First-principles data

When PtTe in R-3m is calculated with DFT (r2SCAN), the unit-cell volume (hexagonal axes) is 283.4 Å³, the number of formula units Z is 6 and the volume per atom is 23.62 Å³.

We ran DFT (r2SCAN) on AgAuSc in I4mm and found that its unit-cell volume (6 atoms) is 110.4 Å³.

We ran r²SCAN+rVV10 on CuLiI2 in I-42d and found that its unit-cell volume (Z = 4) is 466.4 Å³.

We ran DFT (r2SCAN) on Pt3RhHf3 in R-3 and found that its unit-cell volume (hexagonal axes) is 734.6 Å³ and its number of atoms in the cell is 42.

When CdLiRbSe2 in I-4m2 is calculated with vdW-DF3-opt2, the unit-cell volume is 264.6 Å³, the number of formula units Z is 2 and the volume per atom is 26.46 Å³.

We ran MACE-MPA-0 (machine-learned potential) on Al2NiRh in Cm and found that its unit-cell volume is 105.2 Å³ and its number of atoms in the cell is 8.

We ran DFT (r2SCAN) on Si3NbC2N2 in R3m and found that its unit-cell volume (hexagonal axes) is 217.6 Å³ and its number of atoms in the cell is 24.

We ran GFN1-xTB (tight binding) on SiGe in I-4m2 and found that its unit-cell volume is 71.50 Å³ and its number of formula units Z is 2.

We ran DFT-PBEsol on GdC2 in I4/mmm (remark: not the ground state) and found that its unit-cell volume (Z = 2) is 83.75 Å³.

When Zr4Y4N7 in P2/m is calculated with DFT (r2SCAN), the unit-cell volume (Z = 1) is 212.7 Å³.

When Pd2YO4 in I4_1/a is calculated with DFT (r2SCAN), the unit-cell volume is 330.4 Å³ and the number of formula units Z is 4.

When Se in Pbam is calculated with PBE+D4, the unit-cell volume (4 atoms) is 88.56 Å³.

We ran r²SCAN+rVV10 on Sr2Zn2O(BO3)2 in P312 and found that its unit-cell volume is 173.2 Å³ and its number of formula units Z is 1.

When Sn8CuAu in C222 is calculated with DFT-PBEsol, the unit-cell volume (Z = 2) is 482.1 Å³.

We ran r²SCAN-L on AgZr2Sn in I4/mmm and found that its unit-cell volume is 168.2 Å³, its number of formula units Z is 2 and its volume per atom is 21.02 Å³.

When ZrSe2 in Pbca is calculated with DFT-PBEsol, the unit-cell volume (24 atoms) is 531.9 Å³ and the volume per atom is 22.16 Å³.